Calculated properties

## CoNiPt₂ (space group P4/mmm, No. 123)
DFT-r2SCAN results
cell volume: 52.88 Å³
number of atoms in the cell: 4

## TiCu (space group R-3m)
SevenNet-l3i5 (machine-learned potential) results
volume of the unit cell (hexagonal axes, Z = 3): 89.59 Å³
volume per atom: 14.93 Å³

## Fe (space group P4132)
MEAM (force field) results
unit cell volume (20 atoms): 240.0 Å³

## TiWCN (space group R3m)
RPBE results
unit-cell volume (hexagonal axes, Z = 3): 123.8 Å³

## GaNbO₄ (space group C2/m, No. 12)
PET-MAD-S 1.6 (machine-learned potential) results
cell volume V (24 atoms): 299.1 Å³
volume per atom: 12.46 Å³

## InAl₅ (space group C2/m, No. 12)
DFT-PBEsol results
conventional cell volume (Z = 2): 214.2 Å³
volume per atom: 17.85 Å³

## CsIrS₂ (space group R3m, No. 160)
DFT-r2SCAN results
cell volume (hexagonal axes, 12 atoms): 270.5 Å³

## Ca₂As₂O₇ (space group C2, No. 5)
DFT-r2SCAN results
cell volume: 316.8 Å³
number of atoms in the cell: 22
volume per atom: 14.40 Å³

## Sr₃Ru₂Ge₇ (space group Cmmm, No. 65)
DFT-r2SCAN results
conventional cell volume (Z = 2): 517.4 Å³
volume per atom: 21.56 Å³

## Ni₃Sn₂S₂ (space group I2₁3, No. 199)
DFT-r2SCAN results
conventional cell volume (Z = 4): 473.2 Å³

## CsCl-type LaHg (space group Pm-3m)
DFT-PBE results
volume of the conventional unit cell (Z = 1): 60.16 Å³
volume per atom: 30.08 Å³

## baddeleyite-type TiO2 (space group P21/c)
CHGNet 0.3.0 (machine-learned potential) results
unit-cell volume (12 atoms): 122.5 Å³